Formula; Symmetry; Functional; Remark; Net moment per formula unit [μB]
cubic FeBe3; Pm-3m; r2SCAN meta-GGA; -; 1.73
Y2ON; I41/amd; r2SCAN meta-GGA; -; 0.00
monoclinic Co2AgCu4; C2/m; r2SCAN meta-GGA; another spin order may be lower; 3.75
cubic PbZn2O4; Fd-3m; r2SCAN meta-GGA; -; 0.00
hexagonal TiAl; P-6m2; DFT (PBE); doubtful; 0.10
La2MgSnTe6; P21/m; r²SCAN+rVV10; -; 0.00
orthorhombic CrFeCoGaC; Pmmm; DFT (PBEsol); another spin order may be lower; 2.63
ScWO4; P-1; r²SCANh; -; 0.00
orthorhombic BiFeO3; Pcca; r²SCAN+U; -; 0.00
rhombohedral Pu2Zn17; R-3m; r2SCAN meta-GGA; -; 0.00
hexagonal Co6BGa2; P-62m; r2SCAN meta-GGA; another spin order may be lower; 8.83
orthorhombic CaRu2O5; Pnma; HSE06 hybrid DFT; -; 0.00